Simulation summary

| Compound | Symmetry | System | Theory | Remark | Result |
|---|---|---|---|---|---|
| ScFe2Pd9 | P4/mmm, #123 | - | r2SCAN meta-GGA | - | orbital-resolved DOS at EF for Sc 3d (eV⁻¹ per Sc atom) 0.24; orbital-resolved DOS at EF for Fe 3d (eV⁻¹ per Fe atom) 0.32; orbital-resolved DOS at EF for Pd 4d (eV⁻¹ per Pd atom) 0.45 |
| Ca3Cu2Zn2As4 | P-3m1, #164 | - | GW (G0W0 from HSE06) | - | Z_VBM 0.78; QP renormalization factor Z_CBM 0.80 |
| LaFeGe | P4/nmm, #129 | - | r2SCAN meta-GGA | - | Drude plasma energy ħΩ_p 1.81 eV; root mean square (RMS) electron velocity on the Fermi surface 2.06 ×10⁵ m/s; bulk resistivity × electron mean free path 35.1 ×10⁻¹⁶ Ω m²; ωp,min 1.62 eV; Drude plasma energy (maximum over directions) 2.14 eV; ρ × λ (best axis) 26.9 ×10⁻¹⁶ Ω m² |
| Sr4PdPt | P4/mmm, #123 | - | r2SCAN meta-GGA | - | light transmittance τv of a 10 nm layer 49 %; hyperbolic window width 0.00 eV; mean imaginary part of the interband dielectric function from 800 to 2500 nm 29 |
| YSiTe3 | P-31m, #162 | - | r2SCAN+rVV10 | - | average Y vibrational frequency ωav 132 cm-1; average Si vibrational frequency ωav 331 cm-1; average Te vibrational frequency ωav 99 cm-1 |
| inverse Heusler Fe2CoSi | - | (110) face, 7.8 Å film | DFT (PBEsol) | doubtful | electronic density of states near the Fermi level (within about 0.2 eV) 0.774 states/eV per atom; spin polarisation in the vicinity of the Fermi level -24.39 % |
| Sr2NdTaO6 | P21/c, #14 | strontium-on-neodymium antisite (Sr_{Nd}) | r2SCAN with HSE06 band edges | 4f levels left out | trap level Et − Ev (0/−) 1.07 eV; trap depth Ec − Et (0/−) 4.20 eV |
| CuCrP2Se6 | C2 | - | r2SCAN+rVV10 | - | energy above the hull (EAH) 0.0 meV per atom; crystal binding energy relative to isolated atoms 3.45 eV/atom; ρ_calc 4.88 g cm⁻³ |
| Ba8As5F | I-4, #82 | - | r2SCAN with spin–orbit coupling | The undoped crystal's own electrons and holes change the coefficient by 10 μV/K or more up to 10¹⁸ per cm³ at 900 K, and the second set's often at heavier doping and lower temperature too. Those values hang on the gap, and on giving electrons and holes the same relaxation time. r2SCAN usually makes a gap too narrow. HSE06 gives these bands a gap of 1.40 eV | intrinsic Seebeck coefficient along the a axis at 900 K -181 μV K⁻¹; Seebeck tensor component Scc at 600 K without doping -687 μV K⁻¹; Seebeck tensor component Scc at 900 K without doping -525 μV K⁻¹ |
| CaGa2Al4 | P42/mnm | - | r2SCAN meta-GGA | - | mean atomic volume 18.8 A^3/atom |
| ZrS | P4/nmm, #129 | - | r2SCAN meta-GGA | - | max. phonon frequency 335 cm-1; phonon band centre 199 cm-1; Debye temperature from the mean phonon frequency 382 K; widest phononic band gap 19 cm-1; energy of zero-point lattice vibrations 37.0 meV per atom; specific isochoric heat capacity cv at T = 298 K 0.370 J/(g K) |
| C2H8N8O6 | P-1, #2 | - | r2SCAN+rVV10 | - | electron effective mass m* 21.00 m0 |
| V2Ag2C | P-3m1, #164 | - | r2SCAN meta-GGA | - | heat of formation -0.21 eV/atom |
| CaMg2Pt2 | I4/mmm | - | r2SCAN meta-GGA | - | Pt 5d PDOS per atom integrated over occupied states 9.5; band center ε_5d − EF of occupied Pt states -3.10 eV |
| BaGaN | C2/m, #12 | - | r2SCAN meta-GGA | - | bulk resistivity times mean free path along the axis where the product is largest 227 ×10⁻¹⁶ Ω m² |
| Sc6SbAs2P3 | C2/m, #12 | - | r2SCAN meta-GGA | - | G-modulus 59.1 GPa; modulus of elasticity in tension 146 GPa; ν 0.24; ρ_calc 4.30 g cm⁻³; bulk modulus of elasticity 92.3 GPa; AU 0.44 |